MnHfSb2O8 (010) [Cmmm, #65], terminated by 2 O over MnHfSb2O4 by r2SCAN+U -> occupied surface-state energy relative to the VBM 0.12 eV, half the trace of the surface stress tensor (tensile positive) 1.8 N/m
Rb3BiSe3 (100) [P213, #198], terminated by Se over Rb by r2SCAN+rVV10 -> occupied surface-state energy relative to the VBM 0.19 eV, half the trace of the surface stress tensor (tensile positive) 0.2 N/m
Cs2LiVO4 (110) [Cmc21, #36], terminated by Cs over O and O by r²SCAN -> occupied surface-state energy relative to the VBM 0.17 eV, half the trace of the surface stress tensor (tensile positive) 0.1 N/m
post-perovskite calcium metastannate (130), terminated by CaO over 2 O by r²SCAN -> occupied surface-state energy relative to the VBM 0.40 eV, surface LUMO depth below the bulk conduction band minimum 0.47 eV, half the trace of the surface stress tensor (tensile positive) 2.9 N/m
Ba3Sn2O7 (001) [I4/mmm, #139], terminated by O over Ba by r²SCAN -> occupied surface-state energy relative to the VBM 0.11 eV, half the trace of the surface stress tensor (tensile positive) 1.3 N/m
Zn2Fe(PO4)2·4H2O [P21/c], (001) surface, ending in O (out of PO) over O, H, P (out of PO) and H by r2SCAN+U -> occupied surface-state energy relative to the VBM 0.32 eV, half the trace of the surface stress tensor (tensile positive) -0.1 N/m
tetragonal arsenic anhydride (100), terminated by O over O and As by r²SCAN -> occupied surface-state energy relative to the VBM 0.46 eV, half the trace of the surface stress tensor (tensile positive) -1.0 N/m
GeSe2 (germanium(IV) selenide) [Fdd2, #43], (100) facet, terminated by a half layer of Ge over Se by r2SCAN+rVV10 -> occupied surface-state energy relative to the VBM 0.54 eV, half the trace of the surface stress tensor (tensile positive) 0.0 N/m
Sr6BiAl(BO3)6 [R-3], (3-2-12) surface, ending in half a plane of O over O, half a plane of O and O by r²SCAN -> occupied surface-state energy relative to the VBM 0.66 eV, surface LUMO depth below the bulk conduction band minimum 0.33 eV, half the trace of the surface stress tensor (tensile positive) -0.2 N/m
spinel tritin tetranitride (211), terminated by a half layer of Sn2N4 over N by r²SCAN -> occupied surface-state energy relative to the VBM 0.95 eV, half the trace of the surface stress tensor (tensile positive) 0.4 N/m
Cs2WS4 [Pnma], (100) surface, ending in CsS2 over S, half a plane of W and CsS by r2SCAN+rVV10 -> occupied surface-state energy relative to the VBM 0.51 eV, half the trace of the surface stress tensor (tensile positive) 0.1 N/m
HgBeS2 (101) [I-42d, #122], terminated by a half layer of S over Hg by r²SCAN -> occupied surface-state energy relative to the VBM 0.80 eV, half the trace of the surface stress tensor (tensile positive) -0.1 N/m